Calculated properties

We ran G0W0@HSE06 with spin-orbit coupling on TiSe3 [P21/m] and found that its E_inv (G0W0, negative for inverted bands) is 1.18 eV and its G0W0 class margin is 1.18 eV.